Li2CoCl4 (P2/m) / r2SCAN+U / stiffness matrix element C44: 15.5 GPa / stiffness matrix element C55: 14.8 GPa / stiffness matrix element C66: 17.7 GPa / stiffness matrix element C15: 1.0 GPa / stiffness matrix element C25: -3.9 GPa / stiffness matrix element C35: -1.7 GPa